Computed values

[SevenNet-l3i5 (machine-learned potential)] SnGeS2 (space group Cm) (remark: doubtful: it relaxed to a cell whose proportions differ from the given one's by over 8%): cell volume V (8 atoms) = 193.0 Å³
[HSE06] Ga3AlNAs3 (space group Amm2, #38): unit-cell volume (16 atoms) = 315.6 Å³, volume per atom = 19.73 Å³
[GGA-PBE] tetratantalum hafnium pentacarbide (space group Immm, #71): cell volume (Z = 2) = 229.2 Å³, volume per atom = 11.46 Å³
[mBEEF] NaLiNb2Se4 (space group P-3m1): volume of the conventional unit cell = 151.7 Å³, number of formula units Z = 1
[GGA-PBEsol] Fe2TeS6 (space group P42/mnm, #136): unit cell volume = 320.6 Å³, number of atoms in the cell = 18
[r²SCAN] PtNi2Si (space group I4/mcm, #140): unit cell volume = 191.2 Å³, number of formula units Z = 4
[B1WC] Ag2S (space group Cmcm): unit cell volume (12 atoms) = 235.9 Å³
[r²SCAN] In2Al4P5As (space group P3m1, #156): volume of the unit cell (Z = 1) = 271.0 Å³
[r²SCAN] Cu3SnSe2S2 (space group C2, #5): unit-cell volume (Z = 2) = 331.4 Å³
[r2SCAN+rVV10] lithium iron phosphate (space group Pnma, #62): unit cell volume (Z = 4) = 284.2 Å³
[r²SCAN] Ti3Ni (space group Pm-3n): cell volume (8 atoms) = 118.9 Å³
[GGA-PBEsol] ordered Ba0.5Ca0.5TiO3 (space group P4/mmm, #123): cell volume V (10 atoms) = 120.1 Å³, volume per atom = 12.01 Å³
[GGA-PBEsol] SnGe (space group P3m1): volume of the unit cell = 344.9 Å³, number of formula units Z = 6, volume per atom = 28.74 Å³
[vdW-DF3-opt1] Cu7Ge (space group Fm-3m, #225): unit-cell volume = 376.4 Å³, number of formula units Z = 4
[r2SCAN+D3(BJ)] Zr2SSe3 (space group P-3m1, #164): cell volume = 298.2 Å³, number of formula units Z = 2
[PBE+U] ordered CoTa0.5Nb0.5O4 (space group C2/m, #12): cell volume = 572.6 Å³, number of atoms in the cell = 48